Computed values

Formula	Method	Work of separation [J/m²]	Shortest distance across [Å]	Contact potential [eV]
Pd3S(001)/LaMg2(100) interface, fit 4	r²SCAN+rVV10	3.72	2.46	1.64